First-principles data

| Crystal | Symmetry | Case | Functional | Result |
|---|---|---|---|---|
| Zr5PdBi3 | P63/mcm | - | a learned potential, quasi-harmonic to first order, at constant pressure, on a structure that the potential relaxed and DFT didn't | heat capacity at constant pressure at 300 K by a learned potential 220.5 J/(mol K) |
| K2SrZnBi2 | R-3m | element: Sr | r²SCAN, harmonic | ratio of the frequencies just above and just below the lowest phonon gap in r2SCAN (1 for a gapless spectrum) 1.72; r2SCAN ZPE 16.2 meV per atom; lattice vibrational entropy (r2SCAN, T = 298 K) 304.8 J/(mol K); strontium phonon band centre ω_av (r2SCAN) 75 1/cm; mean force constant of Sr (r2SCAN) 32 N/m; r2SCAN rms vibrational amplitude of Sr per Cartesian direction at 0 K 0.0539 angstrom |
| Cs2ZrCl6 | Fm-3m | - | PET-MAD, harmonic (on a structure that the potential relaxed and DFT didn't) | upper edge divided by lower edge of the lowest-frequency gap in the phonon spectrum computed with a machine-learning force field (1 without a gap) 1.31; ZPE (MLIP) 24.6 meV per atom; vibrational contribution to the entropy at T = 298 K (ML potential) 392.4 J/(mol K); constant-volume heat capacity C_V at 298 K (MLIP, harmonic approximation) 213.3 J/(mol K) |
| SrZr3N4 | R-3m | - | PBEsol, quasi-harmonic to first order, at constant pressure | PBEsol specific heat at constant pressure at room temperature 164.8 J/(mol K) |